[PET-MAD-S 1.6 (machine-learned potential)] Zn3SeTe2 (space group No. 115): volume of the conventional unit cell = 318.3 Å³, number of formula units Z = 2
[SevenNet-0 (machine-learned potential)] NaLiTa2O6 (space group No. 155): unit cell volume (hexagonal axes) = 349.0 Å³, number of formula units Z = 3
[MEAM (force field)] Fe5CoNi2 (space group No. 139): unit cell volume (16 atoms) = 185.4 Å³
[DFT-r2SCAN] Na2Pt3Tl2 (space group No. 191): cell volume V (7 atoms) = 132.7 Å³
[DFT-r2SCAN] Pb2HgS3 (space group No. 71): unit cell volume (12 atoms) = 298.0 Å³
[EAM (force field)] Ag5Al3 (space group No. 156): unit cell volume (8 atoms) = 135.4 Å³
[rev-vdW-DF2] CuNb2Br2F12 (space group P-1): volume of the conventional unit cell = 278.5 Å³, number of formula units Z = 1
[rVV10] C12F8AuN5O3 (space group No. 5): volume of the conventional unit cell (58 atoms) = 766.6 Å³
[r2SCAN+SOC] NaPSSe2 (space group No. 71): conventional cell volume (20 atoms) = 551.0 Å³, volume per atom = 27.55 Å³
[r2SCAN+D3(BJ)] Ba3NF3 (space group No. 221): unit cell volume = 165.9 Å³, number of atoms in the cell = 7, volume per atom = 23.70 Å³
[DFT-r2SCAN] SnSi2O6 (space group No. 46): volume of the unit cell (36 atoms) = 532.0 Å³
[DFT-r2SCAN] Cs3AgAl4O8 (space group Cmcm): unit-cell volume (64 atoms) = 1039 Å³
[DFT-r2SCAN] Pb2SnTiO6 (space group No. 25): volume of the unit cell = 132.6 Å³, number of formula units Z = 1
[HSEsol] LuCuMg3S5 (space group P3m1): unit-cell volume (10 atoms) = 182.5 Å³, volume per atom = 18.25 Å³
[DFT-r2SCAN] LuRh3B (space group Pm-3m): cell volume = 71.37 Å³, number of atoms in the cell = 5
[MACE-MPA-0 (machine-learned potential)] BeZn4Se3Te2 (space group No. 44): unit cell volume = 494.1 Å³, number of formula units Z = 2, volume per atom = 24.70 Å³
[MACE-MPA-0 (machine-learned potential)] B19 VPt (space group Pmma): unit-cell volume = 57.27 Å³, number of atoms in the cell = 4
[vdW-DF3-opt2] K2ZnSn2Se6 (space group No. 130): unit cell volume = 1296 Å³, number of atoms in the cell = 44
[MACE-MPA-0 (machine-learned potential)] SrRu2As2 (space group No. 139): conventional cell volume (10 atoms) = 203.3 Å³
[DFT (LDA)] dhcp aluminum (space group No. 194): unit-cell volume (4 atoms) = 63.65 Å³, volume per atom = 15.91 Å³
[DFT-HSE06] Mg2HgZn2O5 (space group No. 160): volume of the unit cell (hexagonal axes) = 384.7 Å³, number of formula units Z = 3
[rev-vdW-DF2] Pb4SSe3 (space group No. 25): unit cell volume = 229.2 Å³, number of formula units Z = 1
[PET-OMAD-S (machine-learned potential)] Hf2Nb2CN3 (space group No. 99): cell volume V = 89.13 Å³, number of atoms in the cell = 8
[DFT-PBEsol] Cs2SnBrI5 (space group No. 107): volume of the unit cell (Z = 2) = 753.0 Å³
[r2SCAN+rVV10] CsGa3Te8Cl12 (space group Pm): cell volume V (24 atoms) = 832.3 Å³, volume per atom = 34.68 Å³
[SevenNet-l3i5 (machine-learned potential)] Ti4WRu3 (space group No. 123): conventional cell volume (8 atoms) = 120.5 Å³
[DFT (LDA)] Al4PAs2Sb (space group No. 160): volume of the conventional unit cell (hexagonal axes) = 560.3 Å³, number of formula units Z = 3, volume per atom = 23.34 Å³
[DFT-r2SCAN] Sc2Pt (space group No. 62): unit cell volume (Z = 4) = 244.2 Å³
[rVV10] HfS2BrCl (space group No. 1): unit-cell volume (Z = 2) = 251.4 Å³
[PBE0] CdI2-type cobalt(II) iodide: cell volume = 106.0 Å³, number of formula units Z = 1
[DFT-r2SCAN] Pb4Hg4Se2Te3S3 (space group No. 6): cell volume V = 460.6 Å³, number of formula units Z = 1
[r2SCAN+D3(BJ)-ATM] Ca3AsF3 (space group No. 11): volume of the unit cell (Z = 2) = 295.5 Å³